DFT results

[r2SCAN meta-GGA] 211 MAX phase AlCTi2: ρ_el-ph (T = 300 K, lowest-resistivity direction) = 8.37 μΩ cm, ratio of the resistivity along the least conductive direction to that along the most conductive = 3.95, ρ_ph(77 K) from Ziman's formula with r2SCAN = 0.66 μΩ cm, temperature coefficient of the phonon-limited resistivity at 300 K in r2SCAN = 0.449 % per K, r2SCAN Drude scattering time τ at 300 K = 28.1 fs, ħω_p (r²SCAN) = 3.95 eV
[r2SCAN meta-GGA] SrGa2 (strontium digallide) [P6/mmm], spin-orbit: if heavy: ρ_el-ph (T = 300 K, lowest-resistivity direction) = 22.16 μΩ cm, ratio of the resistivity along the least conductive direction to that along the most conductive = 2.44, phonon contribution to the resistivity at 77 K from Ziman's formula with the r2SCAN functional and any spin-orbit coupling (SOC) correction = 4.95 μΩ cm, r2SCAN phonon-limited temperature coefficient of resistivity α at 300 K with any correction for spin-orbit coupling = 0.354 % per K, electron Drude lifetime τ_D at T = 300 K from r2SCAN, with spin–orbit correction if any = 11.7 fs, Drude plasma frequency from r2SCAN, SOC-corrected where applicable = 3.89 eV
[DFT (PBEsol)] Pd2Y3 [R-3]: ρ_el-ph (T = 300 K, lowest-resistivity direction) = 185.76 μΩ cm, ratio of the resistivity along the least conductive direction to that along the most conductive = 1.23, phonon-limited electrical resistivity at 77 K from the Ziman formula = 45.02 μΩ cm, phonon-limited temperature coefficient of resistivity α (300 K) = 0.343 % per K, Drude transport lifetime τ_tr at T = 300 K = 6.4 fs, ħω_p (PBEsol) = 1.90 eV
[DFT (PBEsol)] N4RhSc6 [I4/mmm]: ρ_el-ph (T = 300 K, lowest-resistivity direction) = 11.00 μΩ cm, ratio of the resistivity along the least conductive direction to that along the most conductive = 16.71, phonon-limited electrical resistivity at 77 K from the Ziman formula = 1.20 μΩ cm, phonon-limited temperature coefficient of resistivity α (300 K) = 0.462 % per K, Drude transport lifetime τ_tr at T = 300 K = 28.6 fs, ħω_p (PBEsol) = 3.27 eV